{"compound": "Ti3VO6", "space_group": "R3", "method": "GGA-PBEsol", "magnetic moment [μB/formula unit]": 1.00}
{"compound": "SnSi10N14", "space_group": "P21/m, #11", "method": "r²SCAN", "magnetic moment [μB/formula unit]": 0.00}
{"compound": "Mn6CdGaC2", "space_group": "P4/mmm", "method": "GGA-PBE", "remark": "another spin order may be lower", "magnetic moment [μB/formula unit]": 11.14}
{"compound": "Nb2Ba4O9", "space_group": "P-6, #174", "method": "r²SCAN", "magnetic moment [μB/formula unit]": 0.00}
{"compound": "CrMo2", "space_group": "Cmcm, #63", "method": "r²SCAN", "magnetic moment [μB/formula unit]": 0.00}
{"compound": "Sr2Fe5Pt12", "space_group": "R-3m", "method": "r²SCAN", "magnetic moment [μB/formula unit]": 19.55}
{"compound": "dysprosium orthotantalate", "space_group": "P2/c, #13", "method": "r²SCAN", "remark": "4f moments left out", "magnetic moment [μB/formula unit]": 0.00}
{"compound": "Y2HfN3", "space_group": "P-3m1", "method": "r²SCAN", "magnetic moment [μB/formula unit]": 0.00}
{"compound": "V3Mg2Pb2KO12", "space_group": "I41/acd, #142", "method": "r2SCAN+U", "magnetic moment [μB/formula unit]": 0.00}
{"compound": "Co6Zr3Si5", "space_group": "Pmmn, #59", "method": "r²SCAN", "magnetic moment [μB/formula unit]": 2.89}
{"compound": "In4I3Cl", "space_group": "Pm, #6", "method": "r2SCAN+rVV10", "magnetic moment [μB/formula unit]": 0.00}
{"compound": "Sn2Sb2Se5", "space_group": "C2/m, #12", "method": "r2SCAN+rVV10", "magnetic moment [μB/formula unit]": 0.00}
{"compound": "4Hc-tantalum(IV) selenide", "method": "rev-vdW-DF2", "magnetic moment [μB/formula unit]": 0.00}
{"compound": "VNi2Pd", "space_group": "P4/mmm", "method": "LDA", "remark": "another spin order may be lower", "magnetic moment [μB/formula unit]": 1.11}
{"compound": "GaAgMg", "space_group": "Pnma, #62", "method": "r²SCAN", "magnetic moment [μB/formula unit]": 0.00}
{"compound": "Si4TeO11", "space_group": "R-3c, #167", "method": "r²SCAN", "magnetic moment [μB/formula unit]": 0.00}
{"compound": "CuMn2Li4As3", "space_group": "P63/mmc, #194", "method": "r²SCAN", "magnetic moment [μB/formula unit]": 0.00}
{"compound": "Al3CrZn2O8", "space_group": "R-3m, #166", "method": "GGA-PBEsol", "remark": "other calculations of this phase find no net moment", "magnetic moment [μB/formula unit]": 3.00}
{"compound": "Zn2Y2Gd3", "space_group": "P63/mmc, #194", "method": "PBE+U", "remark": "another spin order may be lower", "magnetic moment [μB/formula unit]": 23.56}
{"compound": "CoAt2", "space_group": "I-42d, #122", "method": "r2SCAN+rVV10", "magnetic moment [μB/formula unit]": 0.00}
{"compound": "Hf2CdCuO6", "space_group": "R3, #146", "method": "revPBE", "remark": "doubtful: the run may have ended in a false, metastable or unconverged electronic or spin state", "magnetic moment [μB/formula unit]": 0.00}
{"compound": "Al5Mn", "space_group": "Pmma, #51", "method": "r²SCAN", "magnetic moment [μB/formula unit]": 0.00}
{"compound": "Sc2Re", "space_group": "Fd-3m", "method": "r²SCAN", "remark": "the magnetic order is undecided", "magnetic moment [μB/formula unit]": 0.1}
{"compound": "vanadyl arsenate", "space_group": "Cc, #9", "method": "r2SCAN+U", "magnetic moment [μB/formula unit]": 0.00}
{"compound": "La9C48O8", "space_group": "P-3m1, #164", "method": "r2SCAN+rVV10", "magnetic moment [μB/formula unit]": 0.00}
{"compound": "BiInHfSe", "space_group": "P-3m1, #164", "method": "r2SCAN+rVV10", "magnetic moment [μB/formula unit]": 0.00}
{"compound": "Ir2USi2", "space_group": "P4/nmm, #129", "method": "AM05", "remark": "not the ground state", "magnetic moment [μB/formula unit]": 0.95}
{"compound": "Pd3Mo2", "space_group": "I4/mmm, #139", "method": "r²SCAN", "remark": "the magnetic order is undecided", "magnetic moment [μB/formula unit]": 0.00}
{"compound": "Lu2NiIr", "space_group": "Fm-3m", "method": "r²SCAN", "magnetic moment [μB/formula unit]": 0.00}
{"compound": "GaCuIrMn", "space_group": "F-43m, #216", "method": "r²SCAN", "magnetic moment [μB/formula unit]": 0.00}
{"compound": "BaSe2H2", "space_group": "Pnma, #62", "method": "r2SCAN+rVV10", "magnetic moment [μB/formula unit]": 0.00}
{"compound": "SnPuCuS3", "space_group": "P21/m, #11", "method": "r²SCAN", "magnetic moment [μB/formula unit]": 5.00}